Task: estimate the r2SCAN+rVV10 result for Na2Cd3SnAs4 (Cm).
Answer: conventional cell volume (20 atoms) 492.6 Å³

Q: What does r²SCAN give for CsCrS2 (R-3m)?
A: The conventional cell volume (hexagonal axes) is 277.5 Å³ and the number of formula units Z is 3.

Q: What does GGA-PBEsol give for the Nb-Fe compound Nb6Fe7 (R-3m, No. 166)?
A: The conventional cell volume (hexagonal axes) is 526.0 Å³ and the number of formula units Z is 3.

Q: What does SevenNet-l3i5 (machine-learned potential) give for the lanthanum silver gold silicide LaAg3AuSi2 (Amm2, No. 38)?
A: The conventional cell volume (14 atoms) is 274.3 Å³ and the volume per atom is 19.60 Å³.

Task: estimate the HSE06+D3 result for Ca3Al2Si3O12 (Ia-3d).
Answer: conventional cell volume 1622 Å³, number of atoms in the cell 160 and volume per atom 10.14 Å³

Q: What does SevenNet-0 (machine-learned potential) give for LiCS2 (P21/c)?
A: The conventional cell volume (16 atoms) is 278.4 Å³ and the volume per atom is 17.40 Å³.

Q: What does r²SCAN give for Ga2O3 (Pmn21)?
A: The conventional cell volume (10 atoms) is 110.2 Å³.

Q: What does r2SCAN+rVV10 give for B1 lead monoselenide?
A: The conventional cell volume is 231.6 Å³, the number of formula units Z is 4 and the volume per atom is 28.95 Å³.

Q: What does r2SCAN+rVV10 give for Fr2SCl6 (Fm-3m, No. 225)?
A: The conventional cell volume is 1092 Å³ and the number of formula units Z is 4.

Q: What does HSE give for Ca2AlSn3Ge4 (Cm)?
A: The conventional cell volume (20 atoms) is 504.9 Å³.

Q: What does GGA-PBEsol give for TaTiN (P4/nmm)?
A: The conventional cell volume (Z = 2) is 74.02 Å³.

Q: What does r²SCAN give for the Zr-Pd-Ni-Al compound ZrPdNiAl (P-6m2, No. 187)?
A: The conventional cell volume is 126.6 Å³ and the number of formula units Z is 2.